Simulation summary

Compound, Space group, Theory, Remark, Result
C2CsFeO6, R-3, r²SCAN, -, "volume of the unit cell (hexagonal axes, Z = 3) 421.8 Å³"
In3AlP3As, Pm, GGA-PBE, -, cell volume (8 atoms) 205.0 Å³; volume per atom 25.62 Å³
La2RuGaO6, I4/m, GGA-PBEsol, -, cell volume V (20 atoms) 237.9 Å³; volume per atom 11.89 Å³
Nb5Ru6Zn, Cmmm, r²SCAN, -, cell volume 367.9 Å³; number of formula units Z 2; volume per atom 15.33 Å³
Ge3Sn4, P-3m1, GGA-PBEsol, -, unit cell volume 169.8 Å³; number of atoms in the cell 7
In32Sn7SeS32, R3, HSEsol, -, "unit cell volume (hexagonal axes, Z = 3) 5668 Å³"
copper(II) gallate, Pmma, r²SCAN+U, -, cell volume (Z = 4) 288.7 Å³
Sc6CSb, R-3, MACE-MPA-0 (machine-learned potential), doubtful, "unit cell volume (hexagonal axes, Z = 3) 514.5 Å³"